{"formula": "tetragonal TiTa2Ru5B2", "sg": "P4/mbm, tetragonal", "xc": "DFT (r2SCAN)", "elastic constant (C11) [GPa]": 501, "elastic constant (C12) [GPa]": 205, "elastic constant (C13) [GPa]": 164, "elastic constant (C33) [GPa]": 554, "elastic constant (C44) [GPa]": 157, "elastic constant (C66) [GPa]": 179}
{"formula": "Ca2RhIr3As4", "sg": "P-4m2", "xc": "DFT (r2SCAN)", "states at the Fermi level [per eV per atom]": 0.42}